DFT results

DFT-HSE06 run on MnRu₂Nb (space group No. 225) finished: volume of the conventional unit cell (Z = 4) = 236.2 Å³, volume per atom = 14.76 Å³
rVV10 run on GaAg₆In (space group No. 123) finished: volume of the conventional unit cell = 149.5 Å³, number of formula units Z = 1
DFT-PBEsol run on Co₈B₃C (space group No. 89) finished: volume of the conventional unit cell (12 atoms) = 99.74 Å³
DFT-PBEsol run on AlRu₃YSb (space group No. 187) finished: volume of the conventional unit cell = 106.7 Å³, number of atoms in the cell = 6
vdW-DF3-opt2 run on AlB2-type CrB₂ (space group No. 191) finished: volume of the conventional unit cell (3 atoms) = 22.80 Å³
AM05 run on Zn4Cu (space group I4/mmm) finished: volume of the conventional unit cell = 129.8 Å³, number of formula units Z = 2
r²SCAN+SOC run on Ir₄YCa (space group No. 216) finished: volume of the conventional unit cell (24 atoms) = 430.1 Å³
HSE12 run on CuRh₂Hf (space group No. 123) finished: volume of the conventional unit cell = 58.22 Å³, number of atoms in the cell = 4
PET-OMat-S (machine-learned potential) run on GaInAu₂Se₂Te₂ (space group No. 5) finished: volume of the conventional unit cell = 478.9 Å³, number of formula units Z = 2
r²SCAN+rVV10 run on ZrSn₂HfSe₈ (space group No. 156) finished: volume of the conventional unit cell = 311.4 Å³, number of formula units Z = 1
WC run on TiAg2Al (space group P4mm) finished: volume of the conventional unit cell = 64.87 Å³, number of atoms in the cell = 4
DFT-r2SCAN run on RuLiGe (space group No. 63) finished: volume of the conventional unit cell (Z = 4) = 172.6 Å³
GFN1-xTB (tight binding) run on Ge4Si7C (space group Pm) finished: volume of the conventional unit cell (12 atoms) = 248.5 Å³
PBE+U run on Ba3YFeO6 (space group R-3c) finished: volume of the conventional unit cell (hexagonal axes) = 1093 Å³, number of formula units Z = 6
PET-OMat-S (machine-learned potential) run on Pd₃Mo (space group No. 194) finished: volume of the conventional unit cell = 121.1 Å³, number of formula units Z = 2, volume per atom = 15.14 Å³
r²SCAN+rVV10 run on CdS (space group No. 87) finished: volume of the conventional unit cell = 477.3 Å³, number of formula units Z = 8
DFT-PBEsol run on In2Ga2BAs5 (space group I-4m2) (remark: doubtful: it relaxed to a cell whose proportions differ from the given one's by over 8%) finished: volume of the conventional unit cell (20 atoms) = 456.2 Å³
DFT-PBEsol run on L12 Pt₃Pd finished: volume of the conventional unit cell = 59.36 Å³, number of formula units Z = 1, volume per atom = 14.84 Å³
SevenNet-l3i5 (machine-learned potential) run on AlAu₅ (space group No. 123) finished: volume of the conventional unit cell (Z = 1) = 106.9 Å³, volume per atom = 17.82 Å³
DFT-PBEsol run on Rh₂Fe₂Ba₂SbAs₃ (space group No. 5) finished: volume of the conventional unit cell = 416.1 Å³, number of atoms in the cell = 20
DFT-HSE06 run on GaCaLiN₂ (space group No. 14) finished: volume of the conventional unit cell (20 atoms) = 233.9 Å³
DFT-r2SCAN run on SrS₂C₂N₂ (space group No. 12) finished: volume of the conventional unit cell (28 atoms) = 577.9 Å³, volume per atom = 20.64 Å³
PET-OMat-S (machine-learned potential) run on Mg3CdTeS3 (space group R3m) finished: volume of the conventional unit cell (hexagonal axes, 24 atoms) = 631.5 Å³
DFT-PBEsol run on SnCdSe2 (space group P3m1) finished: volume of the conventional unit cell (12 atoms) = 380.5 Å³